According to r2SCAN with spin–orbit coupling, electrons in HgSnS (space group P3m1) (remark: The undoped crystal's own electrons and holes change the coefficient by 10 μV/K or more up to 10¹⁹ per cm³ at 600 K and up to 10¹⁹ at 900 K, and the second set's often at heavier doping and lower temperature too. Those values hang on the gap, and on giving electrons and holes the same relaxation time. r2SCAN usually makes a gap too narrow. HSE06 gives these bands a gap of 0.62 eV) has a S at carrier concentration 1e+18 cm⁻³ and T = 900 K of -93 μV/K, a S at carrier concentration 1e+19 cm⁻³ and T = 900 K of -220 μV/K, a S at carrier concentration 1e+20 cm⁻³ and T = 900 K of -236 μV/K and a S at carrier concentration 1e+21 cm⁻³ and T = 900 K of -100 μV/K. According to HSE06 with spin–orbit coupling, holes in CsSb(PO4)2 (space group P-3) has a S at carrier concentration 1e+18 cm⁻³ and T = 900 K of 844 μV/K, a S at carrier concentration 1e+19 cm⁻³ and T = 900 K of 645 μV/K, a S at carrier concentration 1e+20 cm⁻³ and T = 900 K of 447 μV/K and a S at carrier concentration 1e+21 cm⁻³ and T = 900 K of 248 μV/K. According to HSE06 with spin–orbit coupling, electrons in La4Ge3 (space group I-43d) has a S at carrier concentration 1e+18 cm⁻³ and T = 900 K of 35 μV/K, a S at carrier concentration 1e+19 cm⁻³ and T = 900 K of 30 μV/K, a S at carrier concentration 1e+20 cm⁻³ and T = 900 K of -20 μV/K and a S at carrier concentration 1e+21 cm⁻³ and T = 900 K of -124 μV/K. According to r2SCAN with spin–orbit coupling, electrons in Mg3[BPO4(OH)3]2·6H2O (space group P-1) has a S at carrier concentration 1e+18 cm⁻³ and T = 900 K of -552 μV/K, a S at carrier concentration 1e+19 cm⁻³ and T = 900 K of -355 μV/K and a S at carrier concentration 1e+20 cm⁻³ and T = 900 K of -170 μV/K.